| Crystal | Space group | Theory | Result |
|---|---|---|---|
| YLa2Sb2 | P4/mbm | PBEsol | unit cell volume 303.0 Å³; number of atoms in the cell 10 |
| BeMgGe2As4 | I-4 | PBEsol | cell volume V (16 atoms) 352.4 Å³ |
| Sn2Fe2OsRuZr2 | P-42m | PET-OMat-S (machine-learned potential) | cell volume (Z = 2) 259.5 Å³ |
| InGaS2 | R-3m | r2SCAN | conventional cell volume (hexagonal axes, 12 atoms) 251.2 Å³ |
| WZ AlAs | - | CHGNet 0.3.0 (machine-learned potential) | volume of the conventional unit cell 94.21 Å³; number of atoms in the cell 4 |
| Zn2MgO3 | Cmc2_1 | rigid-ion Morse (force field) | unit-cell volume 282.6 Å³; number of atoms in the cell 24; volume per atom 11.77 Å³ |
| Pt2IrMg8 | C2/m | r2SCAN | volume of the unit cell (22 atoms) 396.9 Å³; volume per atom 18.04 Å³ |
| TiW | P21/m | PET-MAD-S 1.6 (machine-learned potential) | unit cell volume (4 atoms) 64.87 Å³ |
| InAu2Mg8 | Imm2 | r2SCAN | volume of the conventional unit cell 452.5 Å³; number of formula units Z 2 |
| ReIrAl3 | Cmcm | r2SCAN | unit-cell volume 277.2 Å³; number of formula units Z 4 |
| zinc-blende AlP | F-43m | revTPSS | volume of the conventional unit cell 164.9 Å³; number of formula units Z 4 |
| NiLaSb2 | P4/nmm | r2SCAN | volume of the unit cell 197.2 Å³; number of atoms in the cell 8 |
| AgYSi | P2_1/m | r2SCAN | unit cell volume 359.8 Å³; number of atoms in the cell 18; volume per atom 19.99 Å³ |
| Co2Ge3Se3 | R-3 | r²SCAN+rVV10 | unit cell volume (hexagonal axes, Z = 12) 1692 Å³ |
| Zn4Ag8Nd | I4/mmm | r2SCAN | cell volume V (Z = 2) 454.7 Å³ |
| Mg4ZnO5 | C2/m | r2SCAN | unit cell volume 186.6 Å³; number of formula units Z 2 |
| K2NiF4-type ZnK2F4 | - | PBE0 | cell volume V (Z = 2) 218.8 Å³ |
| AuCuBa2 | Amm2 | PBE | unit cell volume 270.4 Å³; number of atoms in the cell 8; volume per atom 33.80 Å³ |
| Cd2MgPAs | P3m1 | PET-MAD-S 1.6 (machine-learned potential) | unit-cell volume 107.6 Å³; number of formula units Z 1 |
| Ga6AsSb5 | Cm | r2SCAN | unit cell volume (Z = 2) 666.7 Å³; volume per atom 27.78 Å³ |
| CdFe2S4 | I-42m | r²SCAN+rVV10 | unit cell volume (Z = 8) 1214 Å³ |
| AgNCO | R3m | PBE | unit-cell volume (hexagonal axes, 12 atoms) 193.3 Å³ |
| LiBSe2 | I-42d | r²SCAN+rVV10 | volume of the conventional unit cell 281.0 Å³; number of formula units Z 4 |
| CoPd | R-3m | PET-OMat-S (machine-learned potential) | cell volume (hexagonal axes) 80.17 Å³; number of formula units Z 3 |